First-principles data

Calculations on ZrTiCS (P-3m1, No. 164) with DFT-r2SCAN yield a nearest neighbours (Ti–C) of 2.20 Å, a nearest neighbours (Zr–C) of 2.30 Å and a nearest neighbours (Ti–S) of 2.55 Å.
Calculations on Hg<sub>3</sub>ZnSe<sub>4</sub> (I-42m, No. 121) with r²SCAN+rVV10 yield a nearest neighbours (Zn–Se) of 2.45 Å and a nearest neighbours (Hg–Se) of 2.66 Å.
Calculations on RbTl<sub>3</sub>Ce<sub>2</sub>S<sub>6</sub> (C2/m, No. 12) with r²SCAN+rVV10 yield a nearest neighbours (Ce–S) of 2.53 Å, a nearest neighbours (Tl–S) of 2.96 Å and a nearest neighbours (Rb–S) of 3.19 Å.
Calculations on Rb<sub>8</sub>As<sub>2</sub>Se (Immm, No. 71) with r²SCAN+rVV10 yield a nearest neighbours (Rb–Se) of 3.43 Å, a nearest neighbours (Rb–Rb) of 3.51 Å and a nearest neighbours (Rb–As) of 3.53 Å.